Q: What does DFT-HSE06 give for Ag2 Cu1 Fe1 O8 P2 in P-4, No. 81 (in the Ag2FeCuAs2O8 lattice) (remark: doubtful: it relaxed to a cell whose proportions differ from the given one's by over 8%)?
A: The calculated bandgap is 1.52 eV.

Q: What does DFT-HSE06 give for PdGeTe in P213?
A: The calculated bandgap is 0.00 eV.

Task: estimate the DFT-r2SCAN result for SrCa2Te3 in P-3m1.
Answer: calculated bandgap 2.01 eV

Task: estimate the HSE06+D3 result for Ni3(BO3)2 in Pnnm (remark: D3 may have made this false).
Answer: calculated bandgap 4.92 eV